Calculations on HfScZnAl3 in R3m, no. 160 with PBEsol yield a cell volume V (hexagonal axes) of 304.7 Å³, a number of formula units Z of 3 and a volume per atom of 16.93 Å³.
Calculations on In3AlSb4 in Pc with HSE06 yield a cell volume V of 535.7 Å³, a number of formula units Z of 2 and a volume per atom of 33.48 Å³.
With PET-OMat-S (machine-learned potential), we obtain for Sn3C2Ge in P3m1, no. 156 a cell volume V of 121.8 Å³ and a number of formula units Z of 1.
With HSE06, we obtain for Hg3SeS2 in Cc, no. 9 a cell volume V of 650.2 Å³, a number of formula units Z of 4 and a volume per atom of 27.09 Å³.